Computed values

HfZrMnIr (F-43m); r²SCAN; absorption of a small sphere in water (400 to 700 nm) 8.6 μm²/μm³; absorption of a small sphere in water (700 to 1350 nm) 3.7 μm²/μm³
InGaAlP3 (P3m1), +0.5% (0001) biaxial strain; PET-OMAD-S (machine-learned potential); volume 22.1 Å³ per atom
YPO4 (Pnma); r²SCAN; electronic permittivity by r2SCAN 2.64
ScGaSiO5 (P-1); r²SCAN; energy of formation -2.96 eV per atom
PdPtAuZn (I4/mmm); r2SCAN+SOC; energy of formation -0.34 eV per atom
Ag5(PO4)Se (P4/nmm); HSE06 + SOC; undoped conductivity over relaxation time (900 K) 0.0019 ×10¹⁸ per Ω m s
Ba6Bi2PSe (P21/c); r2SCAN+rVV10; energy of formation -1.36 eV per atom
Sb2Te(0001) (P-3m1) on top of Sr3BiN(100) (Pm-3m), coincidence cell 2; r2SCAN+rVV10 (remark: this method failed a lab check: work of separation); work of separation 0.868 J/m²
Sr3SbN (P63/mmc); r2SCAN + SOC; undoped conductivity over relaxation time (600 K) 4.6e-05 ×10¹⁸ per Ω m s; undoped conductivity over relaxation time (900 K) 0.0039 ×10¹⁸ per Ω m s
Ba3Sr3Sb2N2 (P63/mmc), Mn on the Sr site; r2SCAN+rVV10 with HSE06 band edges (remark: further charges may be stable); transition level below conduction band (+1/0) 1.20 eV
Ga3PAsSb (Cm); r²SCAN; lowest optical phonon at the zone centre (negative if imaginary) 46.65 cm⁻¹
stannite Cu2MnSnS4 (I-42m); GW (G0W0@r2SCAN); quasiparticle weight at valence top 0.69; quasiparticle weight at conduction bottom 0.76